Calculated properties

Compound & Symmetry & Functional & Volume [Å³ per atom] \\
\hline
Np$_{2}$O$_{8}$Pb & #12 & DFT-r2SCAN & 16.1 \\